Computed values

Crystal	Symmetry	Theory	Remark	Result
LuPSeZn	P6₃mc, #186	r2SCAN+rVV10	-	total magnetic moment per formula unit 0.00 μB
NiNbSe2	Pmna	r2SCAN+rVV10	-	net moment 0.00 μB/formula unit
SrNi2Ga5	Immm	r²SCAN	-	total magnetic moment per formula unit 0.00 μB
Co₂CuNi₂	P3̄m1, #164	r²SCAN	the magnetic order is undecided	magnetic moment per formula unit 0.00 μB
NaNbO3	R3m	r2SCAN+rVV10	-	total magnetic moment 0.00 μB per formula unit
Fe5Sb3As	Imm2	r²SCAN	another spin order may be lower	total magnetic moment 11.86 μB per formula unit
Nb3V3Sb2	R32	r²SCAN	-	magnetic moment 0.00 μB per formula unit
Ba₃NbO₁₃Sc₄Sr₂	P1̄, #2	r²SCAN	the magnetic order is undecided	total magnetic moment per formula unit 1.00 μB
double perovskite Ba₂O₆OsYb	-	r²SCAN	-	total spin moment per formula unit 0.00 μB
In₁₅IrO₆₄SbV₁₅	P1, #1	r²SCAN	-	total magnetic moment 0.00 μB per formula unit
Li2MgGe	F-43m	GGA-PBE	-	total magnetic moment 0.00 μB per formula unit
Cu₃SiTe₄	I4̄2m, #121	r2SCAN+rVV10	-	total magnetization 0.00 μB per formula unit
MnSe₄Si	C2/m, #12	r2SCAN+rVV10	another spin order may be lower	total magnetic moment per formula unit 2.94 μB
Rh4Co4Hg4Al3Ga	P-43m	r²SCAN	another spin order may be lower	total spin moment 5.60 μB/formula unit
N₄Ru₂TiZr	Pmmm, #47	HSE06	another spin order may be lower	magnetic moment 0.57 μB/formula unit
KPF6	R-3m	r2SCAN0	-	magnetic moment per formula unit 0.00 μB